Simulation summary

crystal	space group	theory	remark	E_form [eV/atom]
Cd5HgS3Se3	No. 156	WC	-	-0.5
Y8IrAu2	C2/m	DFT-r2SCAN	-	-0.6
ordered Ba0.5Sr0.5F	No. 166	PET-MAD-S 1.6 (machine-learned potential)	-	-3.1
Pb2InGaTe5	Cmc21	r2SCAN+rVV10	-	-0.3
Sc5Sb4Se	I4/m	DFT-r2SCAN	-	-1.3
Ca2LiPd2	No. 71	r2SCAN+D3(BJ)-ATM	-	-0.6
Cl6NpRbV	No. 163	r2SCAN+U+rVV10	-	-2.1
O6PbRhTe	No. 163	DFT-r2SCAN	-	-1.1
F8InNa2Zn	No. 10	DFT-r2SCAN	-	-2.6
CrTa2Ti	No. 123	SevenNet-l3i5 (machine-learned potential)	-	0.0
Nb4PdTa3	No. 47	DFT-r2SCAN	-	-0.1
Ag4Sb	C2/m	MS-PBEl	-	0.0
PbBe2(BO3)2	P-1	DFT-r2SCAN	-	-2.5
Mg3Ga6Al	Immm	DFT-r2SCAN	-	0.0
Ce2Rb2Se6Ti	No. 12	r2SCAN+rVV10	-	-1.7
AgIn4	No. 139	WC	-	0.0
Ba2La2NiO12W2	No. 166	r2SCAN+U	-	-2.9
SeZr3	No. 62	DFT-r2SCAN	-	-0.8
FLuSe	No. 129	SCAN+rVV10	-	-3.0
CoY2	No. 12	DFT-r2SCAN	-	-0.1
ordered In0.25Al0.75N	No. 215	DFT-r2SCAN	-	-1.2
GeSSb4Te6	No. 164	SCAN+rVV10	-	-0.1
Na4Pu3ScSe8	No. 166	r2SCAN+rVV10	-	-1.8
O6V2Zr	No. 62	r2SCAN+U	-	-2.9
Fe2Co4AlSi	P4/nmm	DFT-r2SCAN	-	-0.4
Ag2Cu9Ni3Zn	No. 8	DFT-r2SCAN	-	0.1
Bi5KS8	No. 8	DFT-HSE06	-	-0.5
Ag8In	I4/mmm	r2SCAN+SOC	doubtful: it includes the strain energy of another functional's geometry	0.0
Al2As2GaInP2	No. 8	PET-MAD-S 1.6 (machine-learned potential)	-	-0.5
BiMg2P2Pb2SbSr2	No. 8	DFT-PBEsol	-	-0.6
AsPPdY	No. 129	DFT-r2SCAN	-	-1.0
B5In2N7	No. 8	AM05	doubtful: it includes the strain energy of another functional's geometry	-0.7